DFT results

CdZnTe2 in I-42d by PBE -> conventional cell volume 522.9 Å³, number of atoms in the cell 16
As4S4·2H2O in P1, no. 1 by r²SCAN+D4 -> conventional cell volume 261.5 Å³, number of formula units Z 1
MgGa2S4 in P-3m1, no. 164 by optB86b-vdW -> conventional cell volume (Z = 1) 146.6 Å³
MoAl2 in P6/mmm, no. 191 by PBE -> conventional cell volume (3 atoms) 45.73 Å³
CaY2S2F4 in I4/mmm, no. 139 by r2SCAN -> conventional cell volume (Z = 2) 274.7 Å³
MgAg2SiS4 in Pmn21 by r2SCAN -> conventional cell volume (16 atoms) 346.3 Å³
Sn6Ge3Pb2Si in C2, no. 5 by PET-OMat-S (machine-learned potential) -> conventional cell volume 787.3 Å³, number of formula units Z 2
Pu2Au3Al4Si2 in Cmmm, no. 65 by r2SCAN -> conventional cell volume (22 atoms) 426.1 Å³